First-principles data

| crystal | space group | system | functional | remark | result |
|---|---|---|---|---|---|
| CaPdAsO6 | P312 | - | r2SCAN | - | isochoric heat capacity (50 K) 19.8 J/(mol K); isochoric heat capacity (100 K) 61.2 J/(mol K); isochoric heat capacity (200 K) 126.9 J/(mol K); isochoric heat capacity (298 K) 165.6 J/(mol K); isochoric heat capacity (600 K) 206.1 J/(mol K); isochoric heat capacity (1000 K) 217.8 J/(mol K) |
| SnGe2SiO8 | Cmmm | - | r2SCAN | - | lowest optical phonon at the zone centre (negative if imaginary) 163.3 cm⁻¹; mean linear thermal expansion coefficient at 300 K 4.827 10⁻⁶/K; mean Grüneisen parameter at 300 K 1.218; heat capacity at constant pressure at 300 K 201.1 J/(mol K); entropy at 298.15 K 156.8 J/(mol K) |
| Al1 Se1 Si1 | R$\bar{3}$m | - | r2SCAN+rVV10 | - | vibrational entropy (50 K) 7.2 J/(mol K); vibrational entropy (100 K) 23.7 J/(mol K); vibrational entropy (200 K) 54.3 J/(mol K); vibrational entropy (298 K) 78.3 J/(mol K); vibrational entropy (600 K) 126.3 J/(mol K); vibrational entropy (1000 K) 163.8 J/(mol K) |
| Ho2 S2 Te1 | Immm | - | r2SCAN, harmonic | - | ratio of the lowest phonon gap's upper edge to its lower (1 if there is no gap) by r2SCAN 1.15; zero-point energy by r2SCAN 28.9 meV per atom; vibrational entropy at 298 K by r2SCAN 190.0 J/(mol K) |
| Ga2 O2 Ti5 Zr1 | Amm2 | - | PBEsol+DMFT | - | electronic heat capacity coefficient γ 19.29 mJ/(mol K²) |
| Pt3 Y7 | P6$_3$mc | temperature: 300 | PET-OMat, anharmonic (SCPH), at 300 K, on a structure that the potential relaxed and DFT didn't | - | volume at 300 K by SCPH in a learned potential 27.17 Å³ per atom; vibrational entropy at 300 K by SCPH in a learned potential 457 J/(mol K) |
| Ag1 Co2 Zr2 | Immm | - | PBEsol+DMFT | - | electronic heat capacity coefficient γ 13.345 mJ/(mol K²) |
| Ga2 Pd1 Y1 | Cmcm | - | r2SCAN | - | vibrational entropy (50 K) 15.2 J/(mol K); vibrational entropy (100 K) 52.4 J/(mol K); vibrational entropy (200 K) 110.0 J/(mol K); vibrational entropy (298 K) 147.2 J/(mol K); vibrational entropy (600 K) 215.6 J/(mol K); vibrational entropy (1000 K) 266.4 J/(mol K) |
| melt-quenched amorphous SiO$_x$N$_y$ (O:N = 10:90) | - | - | r2SCAN+rVV10 | a learned potential made the glass | vibrational entropy at 300 K 1.202 k_B per atom; zero-point energy 111 meV/atom |
| Bi5 O2 S5 | C2/m | - | r2SCAN | - | energy above hull 134 meV/atom; cohesive energy 3.20 eV/atom; states at Fermi level 0.22 per eV per atom; unenhanced Sommerfeld coefficient 6.2 mJ/(mol K²); density 7.45 g/cm³; formation energy with spin-orbit coupling -0.424 eV/atom |
| Fe1 Ga2 Ru3 | P4/mmm | - | r2SCAN | - | energy above hull 34 meV/atom; cohesive energy 5.10 eV/atom; states at Fermi level 0.77 per eV per atom; unenhanced Sommerfeld coefficient 10.98 mJ/(mol K²); density 10.39 g/cm³ |
| Mo1 V4 W4 | I4/mmm | - | r2SCAN | - | energy above hull 42 meV/atom; cohesive energy 6.30 eV/atom; states at Fermi level 0.76 per eV per atom; unenhanced Sommerfeld coefficient 16.02 mJ/(mol K²); density 12.98 g/cm³; formation energy with spin-orbit coupling -0.049 eV/atom |
| Ag1 Au3 Co3 | I4mm | - | PBEsol+DMFT | - | electronic heat capacity coefficient γ 127.19 mJ/(mol K²) |
| Pd1 Ta1 | P4/nmm | - | PBEsol+DMFT | - | electronic heat capacity coefficient γ 2.316 mJ/(mol K²) |
| (10$\bar{1}$0)-oriented Co1 In1 surface | P6/mmm | film 10.4 angstroms in thickness | PBEsol+DMFT | - | electronic heat capacity coefficient γ 39.10 mJ/(mol K²) |
| Ag1 Rh2 Zn3 | Cmmm | - | PBEsol+DMFT | - | electronic heat capacity coefficient γ 2.154 mJ/(mol K²) |